At the r2SCAN meta-GGA level, In7Ga in Fm-3m shows a C_abs/V of a small sphere in water (400–700 nm) of 3.5 μm²/μm³ and a C_abs/V of a small sphere in water (700–1350 nm) of 1.2 μm²/μm³.
According to r2SCAN meta-GGA, GaRh₂Y₄ in R-3m has a C_abs/V of a small sphere in water (400–700 nm) of 20 μm²/μm³ and a C_abs/V of a small sphere in water (700–1350 nm) of 6.8 μm²/μm³.
According to r2SCAN meta-GGA, Ta₂Ti₄Si₃C₃ in C2/c has a C_abs/V of a small sphere in water (400–700 nm) of 14 μm²/μm³ and a C_abs/V of a small sphere in water (700–1350 nm) of 6.0 μm²/μm³.
At the r2SCAN meta-GGA level, AuCu in Pm-3m shows a C_abs/V of a small sphere in water (400–700 nm) of 32 μm²/μm³ and a C_abs/V of a small sphere in water (700–1350 nm) of 1.2 μm²/μm³.
According to r2SCAN meta-GGA, AuRh₈B₅ in C2/m has a C_abs/V of a small sphere in water (400–700 nm) of 19 μm²/μm³ and a C_abs/V of a small sphere in water (700–1350 nm) of 5.5 μm²/μm³.
At the r2SCAN meta-GGA level, CoFeZrSc in F-43m shows a C_abs/V of a small sphere in water (400–700 nm) of 12 μm²/μm³ and a C_abs/V of a small sphere in water (700–1350 nm) of 3.9 μm²/μm³.
At the r2SCAN meta-GGA level, RuNi₃Ti₈ in P4/mmm shows a C_abs/V of a small sphere in water (400–700 nm) of 12 μm²/μm³ and a C_abs/V of a small sphere in water (700–1350 nm) of 4.4 μm²/μm³.
According to r2SCAN meta-GGA, BiZrO4 in Cmmm has a C_abs/V of a small sphere in water (400–700 nm) of 4.1 μm²/μm³ and a C_abs/V of a small sphere in water (700–1350 nm) of 6.7 μm²/μm³.
According to r2SCAN meta-GGA, Pt4AuIn in P21/m has a C_abs/V of a small sphere in water (400–700 nm) of 18 μm²/μm³ and a C_abs/V of a small sphere in water (700–1350 nm) of 4.0 μm²/μm³.
At the r2SCAN meta-GGA level, Sr4HgTl3 in I4/mmm shows a C_abs/V of a small sphere in water (400–700 nm) of 36 μm²/μm³ and a C_abs/V of a small sphere in water (700–1350 nm) of 4.8 μm²/μm³.
At the r2SCAN meta-GGA level, ordered Hf₀.₅Ti₀.₅Mn in Fm-3m shows a C_abs/V of a small sphere in water (400–700 nm) of 17 μm²/μm³ and a C_abs/V of a small sphere in water (700–1350 nm) of 10 μm²/μm³.
At the r2SCAN meta-GGA level, Ga₃Au₃Pd in C2/m shows a C_abs/V of a small sphere in water (400–700 nm) of 16 μm²/μm³ and a C_abs/V of a small sphere in water (700–1350 nm) of 3.6 μm²/μm³.
At the r2SCAN meta-GGA level, Cu₁₄Tl₅Se₁₀ in C2/m shows a C_abs/V of a small sphere in water (400–700 nm) of 10 μm²/μm³ and a C_abs/V of a small sphere in water (700–1350 nm) of 2.7 μm²/μm³.
At the r2SCAN meta-GGA level, Cu₂MgSc₃ in P4/mmm shows a C_abs/V of a small sphere in water (400–700 nm) of 28 μm²/μm³ and a C_abs/V of a small sphere in water (700–1350 nm) of 6.9 μm²/μm³.
At the r2SCAN meta-GGA level, Sc6SbS5 in C2/m shows a C_abs/V of a small sphere in water (400–700 nm) of 25 μm²/μm³ and a C_abs/V of a small sphere in water (700–1350 nm) of 13 μm²/μm³.
According to r2SCAN meta-GGA, La6N5S in C2/m has a C_abs/V of a small sphere in water (400–700 nm) of 8.1 μm²/μm³ and a C_abs/V of a small sphere in water (700–1350 nm) of 12 μm²/μm³.